Computed values

Compound & Symmetry & Functional & Remark & Total magnetic moment per formula unit [μB] \\
\hline
TiTa$_{2}$Se$_{4}$ (titanium tantalum selenide) & C2/m, no. 12 & PBEsol & - & 1.01 \\
Ni3Zn & P63/mmc & r2SCAN & - & 1.50 \\
Ba-Ag compound Ba$_{3}$Ag$_{2}$ & R$\bar{3}$, no. 148 & r2SCAN+rVV10 & the magnetic order is undecided & 0.3 \\
LaFeAl$_{2}$O$_{6}$ (lanthanum iron aluminum oxide) & R32, no. 155 & r2SCAN & not the ground state & 5.02 \\
CuSnZn2O4 & Pmm2 & MS1 & another spin order may be lower & 1.00 \\
Ba$_{4}$Y$_{2}$Cu$_{6}$O$_{13}$ (barium yttrium copper oxide) & Pmmm, no. 47 & r2SCAN & - & 0.00 \\
Au-Al compound AuAl$_{2}$ & I4/mcm, no. 140 & r2SCAN & - & 0.00 \\
Eu2Pt6Si & C2/m & HISS & another spin order may be lower & 13.93 \\
BeMn3Se4 & R3m & SOGGA & not the ground state & 14.91 \\
CuNi3 & Pm-3m & WC & - & 1.53 \\
RbPb2IO6 & R3 & r2SCAN+rVV10 & - & 0.00 \\
Cs3As9P2 & Pbcn & r2SCAN+rVV10 & - & 0.00 \\
PtSc$_{2}$S$_{4}$ (platinum scandium sulfide) & P$\bar{1}$, no. 2 & r2SCAN & - & 0.00 \\
AcPaC2 & R-3m & r2SCAN+rVV10 & - & 0.00 \\
HfNbVIrO$_{8}$ & Pmmm, no. 47 & PBE & another spin order may be lower & 1.21 \\
Sr2MnTeO6 & I4/m & HISS & not the ground state & 5.0 \\
Ni4Pd5Au3 & P4/mmm & r2SCAN & the magnetic order is undecided & 4.01 \\
Y16Zr21N40 & R-3m & PBEsol & - & 0.00 \\
Ba2SrCu3F14 & C2/c & r2SCAN & - & 0.00 \\
NaGa2H7 & C2 & r2SCAN & - & 0.00 \\
cubic Cs₄Na₃CeF₁₂ & Im3̄m, no. 229 & r2SCAN & - & 1.0 \\
perovskite TbMnO$_{3}$ & - & LAK & 4f moments left out & 4.0 \\
Fe2Pt & R32 & vdW-DF & another spin order may be lower & 5.87 \\
ThSi & Pnma & r2SCAN+rVV10 & - & 0.00 \\
TiMnTe8 & P422 & LDA & another spin order may be lower & 2.51 \\
V$_{4}$GaSnC$_{2}$ (vanadium gallium tin carbide) & Pmmn, no. 59 & r2SCAN & - & 0.00 \\
NiB$_{12}$ (nickel boride) & R$\bar{3}$m, no. 166 & r2SCAN & - & 0.00 \\
Hf(BH$_{4}$)$_{2}$F$_{2}$ & Fmm2, no. 42 & r2SCAN+rVV10 & - & 0.00 \\
KLiMg$_{2}$H$_{6}$ (potassium lithium magnesium hydride) & P312, no. 149 & HSE06 & - & 0.00 \\
MnVAsBi & P3m1, no. 156 & PBEsol & another spin order may be lower & 3.82 \\
Cu2Ni4Pd & Cm & r2SCAN & another spin order may be lower & 2.63 \\
CrCo2Sn & Fm-3m & r2SCAN & another spin order may be lower & 4.09 \\